Q: What does PBE give for an ultrathin sheet of AlInTe₂?
A: The average in-plane Young's modulus Y_2D is 46.14 N/m.